Simulation summary

Calculations on CuCs₄Sb₂Cl₁₂ (space group C2/m) with r2SCAN+U+rVV10 yield a conventional cell volume of 1129 Å³ and a number of formula units Z of 2. With r2SCAN, we obtain for Cu2GaAlS4 (space group I-42m) a conventional cell volume of 294.9 Å³ and a number of atoms in the cell of 16.